Computed values

When orthorhombic zinc beryllium selenide (Zn<sub>2</sub>BeSe<sub>3</sub>) (Cmc2<sub>1</sub>, no. 36) is calculated with r²SCAN+rVV10, the unit cell volume is 491.5 Å³ and the number of atoms in the cell is 24.
When orthorhombic francium lithium magnesium iodide (FrLiMgI<sub>4</sub>) (Ama2, no. 40) is calculated with r2SCAN meta-GGA, the volume of the unit cell is 1325 Å³ and the number of formula units Z is 4.